According to r2SCAN+rVV10, GaCrSe3 [Cmc2_1] has an electron effective mass parallel to the layers of 5.5 m_0, a conduction-band density-of-states effective mass of 8.3 m_0, an effective density of states for electrons at T = 300 K of 6e+20 cm^-3, an energy of the next same-spin conduction band above the lowest conduction band of 0.15 eV, a hole effective mass of 0.80 m_0 and an effective mass of holes within the layers of 1.4 m_0.
At the r2SCAN+rVV10 level, Pb2CuO2IBr [Cm] shows an electron effective mass parallel to the layers of 0.95 m_0, a conduction-band density-of-states effective mass of 0.98 m_0, an effective density of states for electrons at T = 300 K of 2.4e+19 cm^-3, an energy of the next same-spin conduction band above the lowest conduction band of 2.62 eV, a hole effective mass of 0.91 m_0 and an effective mass of holes within the layers of 0.73 m_0.
At the r2SCAN+rVV10 level, SnSeS [Pmn2_1] shows an electron effective mass parallel to the layers of 0.32 m_0, a conduction-band density-of-states effective mass of 0.46 m_0, an effective density of states for electrons at T = 300 K of 7.7e+18 cm^-3, an energy difference between the first and second conduction bands of 0.00 eV, a hole effective mass of 0.83 m_0 and an effective mass of holes within the layers of 0.61 m_0.
At the r2SCAN+rVV10 level, PuTeBr [Cmcm] shows an electron effective mass parallel to the layers of 4.0 m_0, a conduction-band density-of-states effective mass of 9.6 m_0, an effective density of states for electrons at T = 300 K of 7.5e+20 cm^-3, an energy of the next same-spin conduction band above the lowest conduction band of 0.00 eV, a hole effective mass of 0.74 m_0 and an effective mass of holes within the layers of 0.49 m_0.
At the r2SCAN+rVV10 level, AgHI [C2/m] shows an electron effective mass parallel to the layers of 0.46 m_0, a conduction-band density-of-states effective mass of 0.73 m_0, an effective density of states for electrons at T = 300 K of 1.6e+19 cm^-3, an energy difference between the first and second conduction bands of 1.21 eV, a hole effective mass of 2.4 m_0 and an effective mass of holes within the layers of 1.6 m_0.
At the r2SCAN+rVV10 level, PbPaCl6 [C2/m] shows an electron effective mass parallel to the layers of 1.2 m_0, a conduction-band density-of-states effective mass of 3.4 m_0, an effective density of states for electrons at T = 300 K of 1.5e+20 cm^-3, an energy of the next same-spin conduction band above the lowest conduction band of 0.15 eV, an exchange splitting between the conduction band minima of the two spin channels of 0.39 eV and a DOS effective mass m*_DOS (holes) of 23 m_0.
According to r2SCAN+rVV10, NbSe2IBr [P-1] has an electron effective mass parallel to the layers of 0.95 m_0, a conduction-band density-of-states effective mass of 2.2 m_0, an effective density of states for electrons at T = 300 K of 8.1e+19 cm^-3, an energy difference between the first and second conduction bands of 0.54 eV, a hole effective mass of 1.9 m_0 and an effective mass of holes within the layers of 2.6 m_0.
At the r2SCAN+rVV10 level, CaHAt2 [P-1] shows an electron effective mass parallel to the layers of 0.66 m_0, a conduction-band density-of-states effective mass of 2.2 m_0, an effective density of states for electrons at T = 300 K of 8.4e+19 cm^-3, an energy difference between the first and second conduction bands of 0.01 eV, a hole effective mass of 1.4 m_0 and an effective mass of holes within the layers of 1.1 m_0.
At the r2SCAN+rVV10 level, PbSnAt4 [P2/m] shows an electron effective mass parallel to the layers of 0.18 m_0, a conduction-band density-of-states effective mass of 0.24 m_0, an effective density of states for electrons at T = 300 K of 2.9e+18 cm^-3, an energy difference between the first and second conduction bands of 0.94 eV, a hole effective mass of 0.68 m_0 and an effective mass of holes within the layers of 0.90 m_0.